Simulation summary

At the r²SCAN+rVV10 with HSE06 band edges level, Sr2Nb2O7 (010) [Cmc21] deposited on RbH (100) [Fm-3m] shows a valence offset (film less substrate) of -2.78 eV and a conduction offset (film less substrate) of -2.63 eV. According to r²SCAN+rVV10 with HSE06 band edges, P-3m1 Mg3Nb6O11(01-12) on P3121 Te(10-10) has a valence offset (film less substrate) of -0.299 eV and a conduction offset (film less substrate) of 0.470 eV. At the r²SCAN+rVV10 with HSE06 band edges level, Te2O5 (001) [P21] deposited on ZrS3 (001) [P21/m] shows a valence offset (film less substrate) of -1.79 eV and a conduction offset (film less substrate) of -0.418 eV. According to r²SCAN+rVV10 with HSE06 band edges, P42/nmc Zn3P2(100) on F-43m GaN(110) has a valence offset (film less substrate) of 1.95 eV and a conduction offset (film less substrate) of 0.12 eV. According to r²SCAN+rVV10 with HSE06 band edges, AgCl (100) [Fm-3m] deposited on Si (100) [Fd-3m] has a valence offset (film less substrate) of -0.477 eV and a conduction offset (film less substrate) of 0.766 eV. According to r²SCAN+rVV10 with dielectric-dependent hybrid r²SCAN band edges, MgGeAs2 (100) [I-42d] deposited on CdGeAs2 (100) [I-42d], coincidence cell 2 (remark: not checked against measurements) has a valence offset (film less substrate) of -0.45 eV and a conduction offset (film less substrate) of 0.77 eV. At the r²SCAN+rVV10 with HSE06 band edges level, SiO2 (001) [P41212] deposited on RbLaO2 (10-14) [R-3m] shows a valence offset (film less substrate) of -3.81 eV and a conduction offset (film less substrate) of -1.00 eV. According to r²SCAN+rVV10 with HSE06 band edges, P42/mnm SnO2(100) on P2/c ZnWO4(010) has a valence offset (film less substrate) of 0.0146 eV and a conduction offset (film less substrate) of -1.48 eV. At the HSE06 level, I-42d CuInS2(110) on I-42d ZnGeP2(110) (remark: not checked against measurements) shows a valence offset (film less substrate) of -0.17 eV and a conduction offset (film less substrate) of -0.84 eV. According to r²SCAN+rVV10 with HSE06 band edges, HfPdSn (110) [F-43m] deposited on KPrS2 (10-14) [R-3m] (remark: 4f levels left out) has a valence offset (film less substrate) of 2.21 eV and a conduction offset (film less substrate) of -0.284 eV. According to r²SCAN+rVV10 with HSE06 band edges, Fd-3m Ca2Nb2O7(110) on P2/c Lu2WO6(001) has a valence offset (film less substrate) of 1.52 eV and a conduction offset (film less substrate) of -0.297 eV. According to r²SCAN+rVV10 with HSE06 band edges, P6222 CrSi2(10-10) on I-42d CuInTe2(110) has a valence offset (film less substrate) of 0.23 eV and a conduction offset (film less substrate) of 0.78 eV. According to r²SCAN+rVV10 with HSE06 band edges, NaCl (110) [Fm-3m] deposited on CeO2 (110) [Fm-3m] has a valence offset (film less substrate) of 0.123 eV and a conduction offset (film less substrate) of 3.33 eV. At the r²SCAN+rVV10 with HSE06 band edges level, ZnGa2O4 (100) [Fd-3m] deposited on LiRhO2 (10-14) [R-3m] shows a valence offset (film less substrate) of -2.44 eV and a conduction offset (film less substrate) of -1.41 eV. At the r²SCAN+rVV10 level, F-43m SiGe(110) on F-43m AlP(110) (remark: not checked against measurements) shows a valence offset (film less substrate) of 1.50 eV. At the r²SCAN+rVV10 with HSE06 band edges level, P212121 KAs(010) on F-43m InP(110) shows a valence offset (film less substrate) of 0.967 eV and a conduction offset (film less substrate) of 0.931 eV.